Calculated properties

A sheet of InS [C2/m] (3 layers) was studied in PBE+D3(BJ), where its cleavage energy equals 0.6 J m-2.